Simulation summary

According to r2SCAN+U, Sr3MnFeO7 (I4mm) has a shortest Mn–O distance of 1.90 Å, a shortest Fe–O distance of 1.91 Å and a shortest Sr–O distance of 2.50 Å. At the DFT-r2SCAN level, Ti3MnCu2Al3 (P-62m, no. 189) shows a shortest Ti–Mn distance of 2.41 Å, a shortest Ti–Cu distance of 2.65 Å and a shortest Cu–Al distance of 2.67 Å.